| compound | space group | case | method | remark | result |
|---|---|---|---|---|---|
| pyrite-type GeN₂ | - | at 20 GPa | PBEsol | - | lowest zone-centre optic mode frequency (negative when imaginary) 229.9 cm^-1; direction-averaged optical dielectric constant 6.784; orientationally averaged refractive index in the long-wavelength limit 2.604; optical birefringence (extraordinary minus ordinary) 0.000 |
| AgInPdZn | F4̄3m | - | HSE12 | - | lowest zone-centre optic mode frequency (negative when imaginary) 99.25 cm^-1 |
| Sc2Ti3N4 | P-3m1 | - | PET-OMAD-S (machine-learned potential) | - | lowest zone-centre optic mode frequency (negative when imaginary) 103.1 cm^-1 |
| GeLaRh | P6̄m2 | - | PET-OMat-S (machine-learned potential) | - | lowest zone-centre optic mode frequency (negative when imaginary) 45.23 cm^-1 |
| monoclinic NiP2 | C2/c | +3% biaxial strain in the (010) plane, other dimensions held | GAM | - | lowest zone-centre optic mode frequency (negative when imaginary) 130.1 cm^-1 |
| antiperovskite Mn₃NPt | Pm3̄m | - | PBEsol | not the ground state | lowest zone-centre optic mode frequency (negative when imaginary) 144.9 cm^-1 |
| InAl3BSb5 | R3m | - | PET-OMat-S (machine-learned potential) | - | lowest zone-centre optic mode frequency (negative when imaginary) 27.52 cm^-1 |
| CoGe2 | Cmce | +3.6% shear strain between [001] and [100] | r2SCAN | - | lowest zone-centre optic mode frequency (negative when imaginary) 114.6 cm^-1 |